Simulation summary

MN15-L predicts that CaSn2Cd3O6 (space group P4mm, #99) (using the CaSn2Zn3O6 cell parameters) has a density of states within about 0.4 eV of the Fermi level of 0.248 states/eV per atom.